First-principles data

hybrid DFT (HSE06) predicts that tetragonal CsRb3Te2 in P-4m2, No. 115 has a cell volume of 325.3 Å³ and a number of formula units Z of 1.